HSE06 hybrid DFT predicts that MnNi4Pd3 [I4/mmm] has an average volume per atom of 13.6 Å3/atom.

r²SCAN+rVV10 gives C10H19NO [P2_1] an elastic stiffness constant C44 of 11.3 GPa, an elastic stiffness constant C55 of 6.3 GPa, an elastic stiffness constant C66 of 5.9 GPa, an elastic stiffness constant C15 of 1.7 GPa, an elastic stiffness constant C25 of -1.2 GPa and an elastic stiffness constant C35 of -3.7 GPa.

HSE06 hybrid DFT predicts that the XPS W 4f7/2 signal of 2H-Te2W [P6_3/mmc] has a binding energy relative to the valence band maximum of 31.31 eV.

r²SCAN+rVV10 gives Br2FNp [R3m] an enthalpy of formation of -2.71 eV atom⁻¹.

r²SCAN+rVV10 and r²SCAN predicts that MgCdSn2As4 [I-4] has an elastic stiffness constant C16 of 0.6 GPa.

r²SCAN+rVV10 gives a cubic HfRu(111)/orthorhombic ZrPtGe(001) stack a work of interfacial separation of 4.25 J m-2, a shortest nearest-neighbour distance across the interface of 2.49 angstrom and a ΔΦ (film relative to the substrate) of -0.34 eV.

r2SCAN meta-GGA predicts that AsNiSnSr [Cmcm] has a Bader partial charge averaged over Sr sites of 1.40 e, a Bader partial charge averaged over Ni sites of -0.51 e, a Bader partial charge averaged over Sn sites of -0.05 e and a Bader partial charge averaged over As sites of -0.84 e.

r²SCAN+rVV10 with HSE06 band edges gives orthorhombic Rb2PtS2(001) covered by cubic ZnS(110) a VBO (film relative to the substrate) of -3.14 eV and a CBO (film relative to the substrate) of -2.15 eV.

HSE06 with spin–orbit coupling gives p-type carriers in Ag2CuTaTe4 [P-42m] a Seebeck coefficient (1e+18 cm⁻³ doping, 300 K) of 431 μV/K, a Seebeck coefficient (1e+19 cm⁻³ doping, 300 K) of 240 μV/K, a Seebeck coefficient (1e+20 cm⁻³ doping, 300 K) of 105 μV/K and a Seebeck coefficient (1e+21 cm⁻³ doping, 300 K) of 36 μV/K.

r²SCAN+D4 gives SSb4Te2 [R-3m] a shear modulus of elasticity of 18 GPa and a Young's modulus of 45 GPa.

r²SCAN+U predicts that CaO4Ti2 [I4_1/a] has an elastic stiffness constant C16 of 4.0 GPa.

r2SCAN meta-GGA gives B2Eu3Pt7 [R-3m] an abs. cross section per particle volume (small sphere in water, 400–700 nm) of 18 μm²/μm³ and an abs. cross section per particle volume (small sphere in water, 700–1350 nm) of 4.1 μm²/μm³.

r²SCAN+rVV10 predicts that GeLa8Se7 [Fm-3m] has an elastic stiffness constant C11 of 180 GPa, an elastic stiffness constant C12 of 20.0 GPa and an elastic stiffness constant C44 of 22.6 GPa.

r2SCAN meta-GGA predicts that Mg2Zn [Pnma] has an enthalpy of formation of -0.06 eV atom⁻¹.

r2SCAN meta-GGA predicts that CdGaSSb [R3m] has an enthalpy of formation of -0.51 eV atom⁻¹.

HSE06 hybrid DFT gives Cu2GaLaTi [I-4m2] a lowest Γ-point phonon frequency excluding acoustic modes (imaginary reported as negative) of 107.1 cm^-1.

DFT (PBEsol) gives a (11-20)-oriented surface of C3SiTiW [P3m1] (d_slab = 9.5 Å) an E_vac − EF of 4.26 eV.

rVV10 gives MnGa2O4 [P-3m1] (remark: not the ground state) a magnetic moment of 0.68 Bohr magnetons per atom.

HSE06 with spin–orbit coupling gives p-type carriers in Sb2Te3 [P-3m1] a Seebeck coefficient (1e+18 cm⁻³ doping, 600 K) of 85 μV/K, a Seebeck coefficient (1e+19 cm⁻³ doping, 600 K) of 245 μV/K, a Seebeck coefficient (1e+20 cm⁻³ doping, 600 K) of 172 μV/K and a Seebeck coefficient (1e+21 cm⁻³ doping, 600 K) of 81 μV/K.

r2SCAN meta-GGA predicts that MgNi4Sr [F-43m] has a free-carrier plasma energy without interband screening of 3.10 eV, an energy of the lowest plasmon mode of 8.90 eV, a Q_LSP (−ε′/ε″) at 633 nm of 0.47, a fraction of incident sunlight absorbed by an opaque specimen of 38 %, a fraction of daylight transmitted by a 10-nm-thick film of 31 % and an interband ε2 averaged over 800–2500 nm of 44.

r²SCAN with HSE06 band edges predicts that the Sn_Bi defect in Bi3O7Sb [P-1] (Wyckoff position 2i (0.26, 0.54, 0.37), at the chemical potential limit that most favours the defect) has an E_f(q = +1, EF = E_VBM) of 0.36 eV, an E_f(q = 0, EF = E_VBM) of 2.06 eV and an E_f(q = -1, EF = E_VBM) of 3.53 eV.

r²SCAN+U gives CaLaMnRuO6 [Pc] a net magnetization of 0.19 T.

N12 gives Hf4N5 [C2/m] a DOS within ~0.2 eV of EF of 0.177 states/eV per atom.

r2SCAN meta-GGA predicts that EuPd3Al2 [P6/mmm] has a reflectivity at 450 nm of 54 %, a reflectivity at 550 nm of 69 %, a reflectivity at 633 nm of 71 % and a reflectivity at 650 nm of 70 %.

TM predicts that Cd2SeTe [P4/nmm] (+3% uniaxial strain along [100]) has a DOS within ~0.2 eV of EF of 0.271 states/eV per atom.

HSE06 hybrid DFT predicts that alpha-AlH6Li3 has a calculated energy gap of 4.67 eV.

r²SCAN with HSE06 band edges gives Cl on O's site in Ca2ZrO4 [Pbam] (site 4g at 0.23 0.04 0) (remark: further charges may be stable) a transition level ε(0/+) measured from the VBM of 4.74 eV and a transition level ε(0/+) measured down from the CBM of 0.73 eV.

r2SCAN meta-GGA predicts that ordered TiNiCuIn0.5Ga0.5 [P-4m2] has a principal component of the electric field gradient at the nickel site of 0.99 ×10²¹ V/m², a ηQ(Ni) of 0.60, an absolute value of eQV_zz/h at the nickel nucleus of 3.89 MHz, a position of the highest-frequency peak in the nickel NQR spectrum of 2.06 MHz, a principal component of the electric field gradient at the copper site of 0.87 ×10²¹ V/m² and a ηQ(Cu) of 0.74.

r²SCAN+rVV10 gives S2Se [C2] a principal component of the electric field gradient at the selenium site of -64.1 ×10²¹ V/m², a ηQ(Se) of 0.32, a principal component of the electric field gradient at the sulfur site of -24.5 ×10²¹ V/m², a ηQ(S) of 0.55, an absolute value of eQV_zz/h at the sulfur nucleus of 41.2 MHz and a position of the highest-frequency peak in the sulfur NQR spectrum of 21.6 MHz.

r2SCAN meta-GGA predicts that Ca2ZnIn [Fm-3m] (remark: metallic, and in good metals electrons carry most of the heat) has a bulk/shear modulus ratio of 1.72, a longitudinal speed of sound of 4.05 km s⁻¹, a shear sound velocity of 2.32 km s⁻¹, a Debye velocity of 2.57 km s⁻¹, a Debye temperature θD of 257 K and an amorphous limit of the lattice thermal conductivity of 0.54 W/m-K.

r²SCAN with HSE06 band edges predicts that the O_i defect in AgBi3O10P2 [P1] (μi fixed by the host's decomposition phases) has an E_f(q = -1, EF = E_VBM) of 3.60 eV and an E_f(q = -2, EF = E_VBM) of 5.21 eV.

r2SCAN meta-GGA gives Hf2RhZr3 [Cmmm] a principal component of the electric field gradient at the hafnium site of 12.7 ×10²¹ V/m², a ηQ(Hf) of 0.11, an absolute value of eQV_zz/h at the hafnium nucleus of 1035 MHz, a position of the highest-frequency peak in the hafnium NQR spectrum of 222 MHz, a principal component of the electric field gradient at the rhodium site of -6.82 ×10²¹ V/m² and a ηQ(Rh) of 0.25.